DFT results

- TiMnRu2 [No. 123]: r2SCAN-L density of states within about 0.2 eV of the Fermi level 0.514 states/eV per atom, mean Fermi velocity 4.186 10⁵ m/s, spin polarisation near the Fermi level 58.09 %, largest spin moment on one atom 3.272 μB
- HfNi4P2(001) surface [No. 136], 8.8 Å thick film: r2SCAN meta-GGA density of states within about 0.2 eV of the Fermi level 0.703 states/eV per atom
- La3YO [No. 221], at a pressure of 0.5 GPa: r2SCAN meta-GGA density of states within about 0.2 eV of the Fermi level 0.788 states/eV per atom
- Pb4CGe3 [P-4m2], +3% biaxial strain in the (001) plane: GGA-PBEsol density of states within about 0.2 eV of the Fermi level 0.267 states/eV per atom, energy relative to the unstrained cell 8.865 meV/atom, mean in-plane stress, positive in tension 1.642 GPa